DFT results

formula	functional	remark	formation energy [eV atom⁻¹]
amorphous 35.1Al2O3–43.3SiO2–14.2Ta2O5–7.5TiO2 (mol%)	r2SCAN meta-GGA	a learned potential made the glass	-3.016
amorphous Si0.5Mg0.31Ti0.1Y0.09O0.964N0.454	r2SCAN meta-GGA	a learned potential made the glass	-2.394
amorphous Al49Y42Si9 oxide	r2SCAN meta-GGA	a learned potential made the glass	-3.403
amorphous 58.7SiO2–19.8Ta2O5–15.6MgO–6TiO2 (mol%)	r2SCAN meta-GGA	a learned potential made the glass	-2.931
amorphous 90.1SiO2–5.5La2O3–4.4Ta2O5 (mol%)	r2SCAN meta-GGA	a learned potential made the glass	-2.987
amorphous 61.6SiO2–25.8Ta2O5–12.6TiO2 (mol%)	r2SCAN meta-GGA	a learned potential made the glass	-2.952